Simulation summary

formula, symmetry, theory, result
CaMg9Rh2, #141, r2SCAN meta-GGA, "electrons per atom (filled shells, Rh 4d) 9.0; band centre from the Fermi level (filled shells, Rh 4d) -2.08 eV"
C10H9Cl2HgN3, P-1, r2SCAN+rVV10, "electrons per atom (filled shells, H 1s) 0.7; band centre from the valence band top (filled shells, H 1s) -6.34 eV; electrons per atom (filled shells, Cl 3p) 5.6; band centre from the valence band top (filled shells, Cl 3p) -2.00 eV"
Sb2Te3, #12, r2SCAN+rVV10, "electrons per atom (filled shells, Sb 5s) 1.9; band centre from the valence band top (filled shells, Sb 5s) -9.11 eV; electrons per atom (filled shells, Sb 5p) 2.8; electrons per atom (filled shells, Te 5s) 1.9; band centre from the valence band top (filled shells, Te 5s) -11.18 eV; electrons per atom (filled shells, Te 5p) 4.2"
BaPdPtIn2, #129, r2SCAN meta-GGA, "electrons per atom (filled shells, Ba 5p) 5.9; band centre from the Fermi level (filled shells, Ba 5p) -13.59 eV; electrons per atom (filled shells, Pd 4d) 9.4; band centre from the Fermi level (filled shells, Pd 4d) -2.87 eV; electrons per atom (filled shells, Pt 5d) 9.2; band centre from the Fermi level (filled shells, Pt 5d) -2.97 eV"
C13H13NO3S, #4, r2SCAN+rVV10, "electrons per atom (filled shells, N 2p) 3.8; band centre from the valence band top (filled shells, N 2p) -4.45 eV; electrons per atom (filled shells, S 3p) 1.5; band centre from the valence band top (filled shells, S 3p) -7.27 eV"
C14H20N2O2S, P-1, r2SCAN+rVV10, "electrons per atom (filled shells, N 2p) 3.1; band centre from the valence band top (filled shells, N 2p) -4.12 eV; electrons per atom (filled shells, S 3p) 1.5; band centre from the valence band top (filled shells, S 3p) -6.88 eV"
Mg2ScNb3N6, C2/m, r2SCAN meta-GGA, "electrons per atom (filled shells, Sc 3d) 1.6; band centre from the Fermi level (filled shells, Sc 3d) -4.09 eV; electrons per atom (filled shells, Nb 4d) 3.3; band centre from the Fermi level (filled shells, Nb 4d) -4.29 eV; electrons per atom (filled shells, N 2p) 4.3; band centre from the Fermi level (filled shells, N 2p) -4.69 eV"
CaTiGeO5, #15, r2SCAN meta-GGA, "electrons per atom (filled shells, Ti 3d) 1.9; band centre from the valence band top (filled shells, Ti 3d) -2.96 eV; electrons per atom (filled shells, Ge 4s) 0.5; band centre from the valence band top (filled shells, Ge 4s) -6.83 eV; electrons per atom (filled shells, Ge 4p) 1.0; band centre from the valence band top (filled shells, Ge 4p) -4.01 eV"
Ag3Al5, Amm2, r2SCAN meta-GGA, "electrons per atom (filled shells, Ag 4d) 9.7; band centre from the Fermi level (filled shells, Ag 4d) -5.92 eV; electrons per atom (filled shells, Al 3p) 2.3; band centre from the Fermi level (filled shells, Al 3p) -4.37 eV"
GeRuTe, #14, r2SCAN meta-GGA, "electrons per atom (filled shells, Te 5s) 1.7; band centre from the valence band top (filled shells, Te 5s) -11.69 eV; electrons per atom (filled shells, Te 5p) 3.9; band centre from the valence band top (filled shells, Te 5p) -3.56 eV"
MnScPaO6, #149, r2SCAN+U, "electrons per atom (filled shells, Pa 5f) 1.4; band centre from the valence band top (filled shells, Pa 5f) -1.92 eV; electrons per atom (filled shells, O 2p) 4.8; band centre from the valence band top (filled shells, O 2p) -2.21 eV"
In2SnSe5, #1, r2SCAN+rVV10, "electrons per atom (filled shells, Se 4p) 4.5; band centre from the valence band top (filled shells, Se 4p) -2.13 eV"
AmGeF7, #4, r2SCAN meta-GGA, "electrons per atom (filled shells, Am 6d) 0.9; band centre from the valence band top (filled shells, Am 6d) -5.54 eV; electrons per atom (filled shells, Am 5f) 6.1; band centre from the valence band top (filled shells, Am 5f) -0.44 eV; electrons per atom (filled shells, Ge 4s) 0.5; band centre from the valence band top (filled shells, Ge 4s) -10.03 eV"
MgCo3P2, #12, r2SCAN meta-GGA, "electrons per atom (filled shells, Co 3d) 8.0; band centre from the Fermi level (filled shells, Co 3d) -2.00 eV; electrons per atom (filled shells, P 3p) 3.9; band centre from the Fermi level (filled shells, P 3p) -5.21 eV"
LaY2Pt, #62, r2SCAN meta-GGA, "electrons per atom (filled shells, Pt 5d) 8.9; band centre from the Fermi level (filled shells, Pt 5d) -3.77 eV"
KIr(PO4)2, C2/m, r2SCAN meta-GGA, "electrons per atom (filled shells, K 3p) 6.0; band centre from the valence band top (filled shells, K 3p) -11.04 eV; electrons per atom (filled shells, Ir 5d) 6.4; band centre from the valence band top (filled shells, Ir 5d) -4.03 eV; electrons per atom (filled shells, P 3p) 1.1; band centre from the valence band top (filled shells, P 3p) -5.61 eV"
C28H22N2O18Sm2, #2, r2SCAN+rVV10, "electrons per atom (filled shells, N 2p) 3.3; band centre from the valence band top (filled shells, N 2p) -6.88 eV; electrons per atom (filled shells, H 1s) 0.6; band centre from the valence band top (filled shells, H 1s) -6.24 eV; electrons per atom (filled shells, Sm 5d) 1.2; band centre from the valence band top (filled shells, Sm 5d) -4.23 eV"
YMg5Pd2, #71, r2SCAN meta-GGA, "electrons per atom (filled shells, Y 4d) 2.1; band centre from the Fermi level (filled shells, Y 4d) -1.84 eV; electrons per atom (filled shells, Pd 4d) 9.6; band centre from the Fermi level (filled shells, Pd 4d) -3.40 eV"
K3Ce3PuSe8, #166, r2SCAN+rVV10, "electrons per atom (filled shells, K 3p) 6.0; band centre from the Fermi level (filled shells, K 3p) -13.94 eV; electrons per atom (filled shells, Ce 5d) 1.8; electrons per atom (filled shells, Pu 6d) 2.2"
Ba3Al2Ge2, #71, r2SCAN meta-GGA, "electrons per atom (filled shells, Ge 4p) 3.8; band centre from the Fermi level (filled shells, Ge 4p) -1.80 eV"
Ba3PuRe2N8, #164, r2SCAN meta-GGA, "electrons per atom (filled shells, Ba 5p) 5.9; band centre from the valence band top (filled shells, Ba 5p) -12.23 eV; electrons per atom (filled shells, Pu 6d) 1.7; band centre from the valence band top (filled shells, Pu 6d) -3.43 eV; electrons per atom (filled shells, Pu 5f) 4.9; band centre from the valence band top (filled shells, Pu 5f) -1.22 eV"
Ta4Rh5Ir4, I4/m, r2SCAN meta-GGA, "electrons per atom (filled shells, Ta 5d) 3.8; band centre from the Fermi level (filled shells, Ta 5d) -3.53 eV; electrons per atom (filled shells, Rh 4d) 8.2; band centre from the Fermi level (filled shells, Rh 4d) -3.29 eV; electrons per atom (filled shells, Ir 5d) 7.9; band centre from the Fermi level (filled shells, Ir 5d) -3.35 eV"
Y3Ga2Sn3, #63, r2SCAN meta-GGA, "electrons per atom (filled shells, Y 4d) 2.2; band centre from the Fermi level (filled shells, Y 4d) -2.32 eV; electrons per atom (filled shells, Ga 4s) 1.2; band centre from the Fermi level (filled shells, Ga 4s) -6.27 eV; electrons per atom (filled shells, Ga 4p) 2.1; band centre from the Fermi level (filled shells, Ga 4p) -3.00 eV"
C6H6N2O, #14, r2SCAN+rVV10, "electrons per atom (filled shells, N 2p) 3.9; band centre from the valence band top (filled shells, N 2p) -4.10 eV"
BaSrRhGa, #160, r2SCAN+rVV10, "electrons per atom (filled shells, Ga 4p) 2.4; band centre from the Fermi level (filled shells, Ga 4p) -2.41 eV"
SrNiP2O7, P21/c, r2SCAN+U, "electrons per atom (filled shells, Ni 3d) 8.2; band centre from the valence band top (filled shells, Ni 3d) -2.31 eV; electrons per atom (filled shells, P 3p) 1.1; band centre from the valence band top (filled shells, P 3p) -5.29 eV; electrons per atom (filled shells, O 2p) 5.1; band centre from the valence band top (filled shells, O 2p) -2.90 eV"
Sr2Ag, #12, r2SCAN meta-GGA, "electrons per atom (filled shells, Ag 4d) 9.9; band centre from the Fermi level (filled shells, Ag 4d) -5.06 eV"
NbWMo2B4, Amm2, r2SCAN meta-GGA, "electrons per atom (filled shells, Nb 4d) 4.1; band centre from the Fermi level (filled shells, Nb 4d) -3.77 eV; electrons per atom (filled shells, W 5d) 4.8; band centre from the Fermi level (filled shells, W 5d) -3.99 eV; electrons per atom (filled shells, Mo 4d) 5.1; band centre from the Fermi level (filled shells, Mo 4d) -3.73 eV"
ScNiSn, P-62m, r2SCAN meta-GGA, "electrons per atom (filled shells, Sn 5p) 3.1; band centre from the Fermi level (filled shells, Sn 5p) -3.36 eV"
SnN7H16Se3, #2, r2SCAN+rVV10, "electrons per atom (filled shells, H 1s) 0.5; band centre from the valence band top (filled shells, H 1s) -7.47 eV; electrons per atom (filled shells, Se 4p) 4.7; band centre from the valence band top (filled shells, Se 4p) -1.23 eV"
TlSc2I6, #12, r2SCAN+rVV10, "electrons per atom (filled shells, Tl 6s) 2.0; band centre from the valence band top (filled shells, Tl 6s) -6.00 eV; electrons per atom (filled shells, Tl 6p) 1.0; electrons per atom (filled shells, Sc 3d) 1.7; band centre from the valence band top (filled shells, Sc 3d) -3.12 eV; electrons per atom (filled shells, I 5p) 5.3"
calcite-type GaBO3, -, r2SCAN meta-GGA, "electrons per atom (filled shells, Ga 4s) 0.5; band centre from the valence band top (filled shells, Ga 4s) -6.40 eV; electrons per atom (filled shells, Ga 4p) 0.8; band centre from the valence band top (filled shells, Ga 4p) -4.30 eV; electrons per atom (filled shells, B 2p) 1.0; band centre from the valence band top (filled shells, B 2p) -4.53 eV"